DFT results

AlP/Al0.625Ga0.375As0.5P0.5 heterostructure, (001) orientation, at the in-plane lattice constant of AlP
functional: HSE06 + spin-orbit coupling
Ec(Al0.625Ga0.375As0.5P0.5) - Ec(AlP): 0.257 eV
Ev(AlP) - Ev(Al0.625Ga0.375As0.5P0.5): -0.614 eV
calculated band gap Eg of AlP: 2.250 eV
calculated band gap Eg of Al0.625Ga0.375As0.5P0.5: 1.893 eV

MnAs2Se4 [C2/m, no. 12]
functional: r2SCAN+rVV10
net spin moment: 0.0 μ_B/atom

InCs4Br7 [C2, no. 5]
functional: r2SCAN+rVV10
In–Br nearest-neighbor distance: 2.52 Å
Cs–Br nearest-neighbor distance: 3.44 Å

Fm-3m Al(111) on P63/mmc BaNiO3(10-10)
functional: r2SCAN+rVV10
remark: this method failed a lab check: work of separation
separation work: 1.26 J m⁻²